Computed values

Formula  Symmetry  Theory  Result
K2PtS2  Immm  r2SCAN+rVV10  conventional cell volume (10 atoms) 236.2 Å³
CsCl-type LuAu  -  PBE  conventional cell volume 44.24 Å³; number of atoms in the cell 2
La2LuSn2  Immm  SevenNet-l3i5 (machine-learned potential)  conventional cell volume 321.3 Å³; number of formula units Z 2
ordered Zn0.25Cd0.75Te  P-43m  WC  conventional cell volume 263.3 Å³; number of atoms in the cell 8; volume per atom 32.91 Å³
barium pyroarsenate (Ba2As2O7)  P-1  r2SCAN  conventional cell volume (Z = 4) 732.2 Å³
Lu5ScAl2N  I4mm  HSE06  conventional cell volume (18 atoms) 399.8 Å³
YNi2  Fd-3m  BLYP  conventional cell volume 388.4 Å³; number of formula units Z 8
Hf2W6Be6SiC12  C2/m  HSE06  conventional cell volume (Z = 2) 491.4 Å³
Y8Ge3Te3Se  R-3m  r2SCAN+rVV10  conventional cell volume (hexagonal axes) 1262 Å³; number of formula units Z 3
Ni2Pt  P-3m1  r2SCAN  conventional cell volume (3 atoms) 37.54 Å³; volume per atom 12.51 Å³
LaTlS2  R-3m  r2SCAN  conventional cell volume (hexagonal axes, Z = 3) 352.1 Å³
pyrite-type titanium(IV) oxide  Pa-3  r2SCAN  conventional cell volume (Z = 4) 114.6 Å³
Cs2AgYBr6  Fm-3m  PBEsol  conventional cell volume (Z = 4) 1365 Å³; volume per atom 34.13 Å³
HgCd3Te4  Pmm2  HSE06  conventional cell volume 282.7 Å³; number of formula units Z 1
rock-salt sodium fluoride  Fm-3m  CHGNet 0.3.0 (machine-learned potential)  conventional cell volume 104.0 Å³; number of atoms in the cell 8
PdZn8  I4/mmm  SevenNet-0 (machine-learned potential)  conventional cell volume (Z = 2) 265.6 Å³